Computed values

AgAl5 in P2/m | PET-OMat-S (machine-learned potential) | cell volume V (6 atoms) 100.1 Å³